First-principles data

According to r2SCAN+rVV10, F6 H2 Rh1 in C2/c, no. 15 has a VB effective density of states at room temperature of 1.5e+21 cm^-3, a splitting between the top valence band and the next same-spin band of 0.00 eV and a ΔE to VB top of opposite spin of 0.28 eV.
According to r2SCAN, the 193Ir Mössbauer spectrum of Sc2NiIrIn4 in Amm2 has an Ir isomer shift relative to Ir metal of 0.15 mm/s.
At the MACE-MPA-0 (machine-learned potential) level, the neutral Cd self-interstitial (Cd_i) in Cd1 Ge1 O6 Te1 in P312, no. 149 (27-atom cell, from the pure elements) shows a defect formation enthalpy ΔH_f of 2.12 eV.
According to HSE06, neutral Ga on the Se site (GaSe) in Ba1 Cu2 Ga1 Se4 in I-42m, no. 121 (32-atom cell) has a near-Fermi-level density of states (DOS, window half-width ≈ 0.4 eV) of 0.210 states/eV per atom.
At the r2SCAN level, H3 N1 Na1 O3 P1 in P63, no. 173 shows an elastic stiffness C11 of 104 GPa, an elastic stiffness C12 of 34.6 GPa, an elastic stiffness C13 of 26.5 GPa, an elastic stiffness C33 of 47.4 GPa and an elastic stiffness C44 of 32.0 GPa.
At the rVV10 level, Nb2 S1 in P4/nmm, no. 129 shows an average volume per atom of 18.0 Å3/atom.
According to HSE06, Ga1 Os1 Zr1 in P-62m, no. 189 has a near-Fermi-level density of states (DOS, window half-width ≈ 0.2 eV) of 0.200 states/eV per atom.
According to r2SCAN+rVV10, Gd1 H2 I4 U1 in P-6m2, no. 187 has a shortest Gd–H bond length of 2.34 Å, a shortest U–H bond length of 2.34 Å, a shortest Gd–I bond length of 3.15 Å and a shortest U–I bond length of 3.21 Å.
At the HSE06 level, Hf2 Pd1 Se3 Te3 in R3, no. 146 shows a calculated direct gap E_g,dir of 0.986 eV.
At the r2SCAN+rVV10 shifted to the HSE06 gap level, C19H20Ru in P-1 shows a principal index of refraction at λ = 589 nm with vibration direction 17° from c of 1.92, a refractive index at 589 nm in a direction 24° from the a axis of 1.94 and an index of refraction at 589 nm along a principal axis tilted 38° from b of 2.12.
According to HSE06, the In 3d5/2 photoelectron line of As1 Cu1 In2 Te2 in I-4m2, no. 119 has a BE relative to the VBM of 441.77 eV.
At the r2SCAN level, Ag2 Ba1 In2 in I4/mmm, no. 139 shows an imaginary part of the interband dielectric function at 0.5 eV of 39, an imaginary part of the interband dielectric function at 0.75 eV of 35, an imaginary part of the interband dielectric function at 1 eV of 33, an imaginary part of the interband dielectric function at 1.25 eV of 28, an imaginary part of the interband dielectric function at 1.5 eV of 27 and an imaginary part of the interband dielectric function at 2 eV of 13.
According to HSE06, Na substituting for Ta in Ta2GaC MAX phase in P63/mmc (1 in 16) has a near-Fermi-level density of states (DOS, window half-width ≈ 0.4 eV) of 0.261 states/eV per atom.
According to r2SCAN+rVV10, Bi1 Sb2 Te3 in P-3m1, no. 164 has an average phonon frequency ⟨ω⟩ of 88 cm⁻¹, a Θ_D from the first moment of the phonon DOS of 169 K, a largest phonon band gap of 0 cm⁻¹, a zero-point energy (ZPE) of 16.4 meV per atom and a specific isochoric heat capacity c_v at T = 298 K of 0.176 J/g·K.
At the r2SCAN with HSE06 band edges level, a Cl-on-O substitution (Cl_O) in ilmenite-type CuVO3 in R-3, no. 148 (remark: further charges may be stable) shows a zero-phonon line energy E_ZPL for capture of a hole by the defect with charge 0 of 0.98 eV, a d_FC (hole capture, initial charge state 0) of 0.20 eV, a mean phonon energy E_ph for capture of a hole by the 0 charge state of 46 meV, a Huang–Rhys factor S (lower bound, hole capture, q = 0) of 4.4, a classical barrier height E_b for nonradiative h⁺ capture at q = 0 of 0.75 eV and a luminescence peak if a centre of charge 0 captures a hole radiatively of 0.78 eV.
According to r2SCAN, In2S3 in P21/m has an elastic stiffness C11 of 57.0 GPa, an elastic stiffness C12 of 23.9 GPa, an elastic stiffness C13 of 7.4 GPa, an elastic stiffness C22 of 84.4 GPa, an elastic stiffness C23 of 15.4 GPa and an elastic stiffness C33 of 59.2 GPa.
At the r2SCAN level, O8 Rb3 Ru2 Tl1 in P-3m1, no. 164 shows an effective hole mass parallel to the ab plane of 19 m0 and a c-axis hole mass m_h,c of 27 m0.
According to r2SCAN+U, orthorhombic LaFeO3 in Pnma, no. 62 (at 300 K) has a frequency ω at which the normalized cumulative κ_L of 100 nm grains reaches 50% of 70 cm⁻¹ and a frequency ω at which the normalized cumulative κ_L of 100 nm grains reaches 90% of 327 cm⁻¹.
At the HSE06 level, Ba2 O7 Sn2 Sr1 in I4/mmm, no. 139 (at 10 GPa) shows a calculated direct gap E_g,dir of 4.992 eV.
At the r2SCAN+rVV10 level, amorphous Al50Si50 oxynitride with 8% N (remark: a learned potential made the glass; this method failed its lab check; its conductivities tend to be low) shows a thermal conductivity (Allen-Feldman, 300 K) of 1.12 W/mK and a thermal diffusivity D at room temperature of 0.545 mm²/s.
At the r2SCAN level, Al7 Pt3 in Im-3m, no. 229 shows an E_form of -0.82 eV/atom.
According to r2SCAN, Cu1 La1 O6 Sb1 Sr1 in Pc, no. 7 has an elastic stiffness C46 of 0.4 GPa.
According to PBEsol, Li2 S1 Se2 Si1 in Cmc21, no. 36 (on the lattice of Li2GeSSe2) has a softest optical mode frequency at q = 0 (negative if unstable) of 54.26 cm⁻¹.
At the r2SCAN level, the (311) face of bcc Au (6.4 Å film) shows a near-Fermi-level density of states (DOS, window half-width ≈ 0.2 eV) of 0.292 states/eV per atom.